Q: What does r2SCAN give for Na₃LiBa in I4mm?
A: The cell volume V (10 atoms) is 417.6 Å³.

Q: What does r2SCAN give for calcium fluoroberyllate in P2₁/c?
A: The cell volume V is 269.8 Å³, the number of formula units Z is 4 and the volume per atom is 11.24 Å³.

Q: What does r2SCAN give for Fr4CdP2 in R-3m?
A: The cell volume V (hexagonal axes) is 1005 Å³ and the number of atoms in the cell is 21.

Task: estimate the vdW-DF3-opt2 result for Bi2As in P-3m1.
Answer: cell volume V (Z = 2) 182.5 Å³

Q: What does r2SCAN give for Rb2CaH4 in I4/mmm?
A: The cell volume V is 296.7 Å³ and the number of formula units Z is 2.

Task: estimate the r²SCAN+D3(BJ) result for Sr2ZnO3 in Immm.
Answer: cell volume V 172.5 Å³, number of atoms in the cell 12 and volume per atom 14.38 Å³

Task: estimate the PBE result for MgZn₇O₈ in Pm.
Answer: cell volume V 196.9 Å³, number of formula units Z 1 and volume per atom 12.31 Å³

Q: What does SevenNet-l3i5 (machine-learned potential) give for cubic perovskite SrNbO3 in Pm-3m?
A: The cell volume V is 68.45 Å³ and the number of atoms in the cell is 5.

Q: What does PET-MAD-S 1.6+D3(BJ) (machine-learned potential) give for Ga₂AlN₃ in P3m1?
A: The cell volume V (Z = 2) is 131.5 Å³ and the volume per atom is 10.96 Å³.

Task: estimate the r2SCAN result for ThBeSbN in P4/nmm.
Answer: cell volume V 158.3 Å³, number of atoms in the cell 8 and volume per atom 19.79 Å³

Task: estimate the r²SCAN+rVV10 result for Ba2MgIr2 in Immm.
Answer: cell volume V 256.6 Å³ and number of atoms in the cell 10

Task: estimate the r²SCAN+rVV10 result for Tl₂TeS₃ in Pnma.
Answer: cell volume V 652.6 Å³ and number of formula units Z 4

Q: What does PBE+D3 give for Au in Fm-3m?
A: The cell volume V (4 atoms) is 68.70 Å³.

Q: What does r2SCAN give for MnNi₂Be₂ in P4mm?
A: The cell volume V (Z = 2) is 96.50 Å³.

Q: What does r²SCANh give for Ca₃Pb₂O₇ in Cmc2₁?
A: The cell volume V is 672.0 Å³, the number of atoms in the cell is 48 and the volume per atom is 14.00 Å³.

Q: What does GFN1-xTB (tight binding) give for SiGe in R-3m?
A: The cell volume V (hexagonal axes) is 278.0 Å³, the number of formula units Z is 6 and the volume per atom is 23.17 Å³.

Q: What does LDA give for TiPtGe in P63mc?
A: The cell volume V (6 atoms) is 93.15 Å³ and the volume per atom is 15.52 Å³.

Task: estimate the TM result for MnFePt2 in I-4m2.
Answer: cell volume V 110.5 Å³ and number of atoms in the cell 8

Task: estimate the r2SCAN result for Fe2Co3Ir7 in Cmmm.
Answer: cell volume V 315.9 Å³ and number of atoms in the cell 24

Q: What does r2SCAN give for Ba₂Sr₂Au₃ in I2₁3?
A: The cell volume V is 959.0 Å³ and the number of atoms in the cell is 28.

Task: estimate the HSE06+D3 result for ZnGa₂GeN₄ in Pmn2₁.
Answer: cell volume V 177.8 Å³ and number of atoms in the cell 16

Task: estimate the rev-vdW-DF2 result for Rb₂NaRhH₆ in P3̄m1.
Answer: cell volume V (Z = 1) 175.3 Å³

Task: estimate the r2SCAN result for MgPt2Ni in C2/m.
Answer: cell volume V (Z = 2) 112.7 Å³

Task: estimate the r2SCAN result for In₆Al₂Sb₃As₅ in R3m.
Answer: cell volume V (hexagonal axes) 1416 Å³ and number of atoms in the cell 48

Task: estimate the r²SCAN+U result for LiCoAlF₆ in P4₂nm.
Answer: cell volume V (Z = 2) 185.0 Å³

Task: estimate the MACE-MPA-0 (machine-learned potential) result for InAlPSb in R3m.
Answer: cell volume V (hexagonal axes) 669.7 Å³ and number of atoms in the cell 24

Q: What does PBEsol give for Hf₆CoNi₃Si₆ in Cm?
A: The cell volume V is 475.0 Å³ and the number of formula units Z is 2.

Q: What does r2SCAN give for Y9In3N2 in P-3m1?
A: The cell volume V (Z = 1) is 340.8 Å³ and the volume per atom is 24.34 Å³.

Task: estimate the PBEsol result for SrLaCuO₄ in I4mm.
Answer: cell volume V 180.6 Å³, number of formula units Z 2 and volume per atom 12.90 Å³

Task: estimate the r2SCAN result for Ba₂AuIn₂ in Amm2.
Answer: cell volume V 336.8 Å³ and number of formula units Z 2

Q: What does PBEsol give for SnGe₂Si₅C₄ in Pm?
A: The cell volume V is 171.2 Å³, the number of formula units Z is 1 and the volume per atom is 14.26 Å³.

Task: estimate the r2SCAN result for LaOsIrSi in Cmcm.
Answer: cell volume V (Z = 4) 306.1 Å³